r2SCAN meta-GGA run on Zr6FePd2 [P-62m] finished: ⟨V_Bader⟩(Zr) = 17.5 Å^3, ⟨V_Bader⟩(Fe) = 20.1 Å^3, ⟨V_Bader⟩(Pd) = 25.7 Å^3
r2SCAN meta-GGA run on HfNiB3 [Cmcm] finished: ⟨V_Bader⟩(Hf) = 10.8 Å^3, ⟨V_Bader⟩(Ni) = 10.3 Å^3, ⟨V_Bader⟩(B) = 8.4 Å^3
r2SCAN meta-GGA run on In6GaSn5 [Immm] finished: ⟨V_Bader⟩(In) = 25.9 Å^3, ⟨V_Bader⟩(Ga) = 22.1 Å^3, ⟨V_Bader⟩(Sn) = 28.6 Å^3
r2SCAN meta-GGA run on Fe2CrAl [P4mm] finished: ⟨V_Bader⟩(Fe) = 15.2 Å^3, ⟨V_Bader⟩(Cr) = 11.5 Å^3, ⟨V_Bader⟩(Al) = 7.6 Å^3
r2SCAN meta-GGA run on VAl [Cmmm] finished: ⟨V_Bader⟩(V) = 13.7 Å^3, ⟨V_Bader⟩(Al) = 15.4 Å^3
r2SCAN meta-GGA run on Sc4Ir7Ge6 [Im-3m] finished: ⟨V_Bader⟩(Sc) = 10.1 Å^3, ⟨V_Bader⟩(Ir) = 19.8 Å^3, ⟨V_Bader⟩(Ge) = 15.2 Å^3
r2SCAN meta-GGA run on MgCu2In [P63/mmc] finished: ⟨V_Bader⟩(Mg) = 6.2 Å^3, ⟨V_Bader⟩(Cu) = 18.7 Å^3, ⟨V_Bader⟩(In) = 22.2 Å^3
r2SCAN meta-GGA run on CoNiGa2 [P4/mmm] finished: ⟨V_Bader⟩(Co) = 12.0 Å^3, ⟨V_Bader⟩(Ni) = 12.1 Å^3, ⟨V_Bader⟩(Ga) = 11.7 Å^3